We ran r²SCAN+rVV10 on hexagonal KTaO2 (P63/mmc, No. 194) and found that its conventional cell volume (8 atoms) is 99.20 Å³.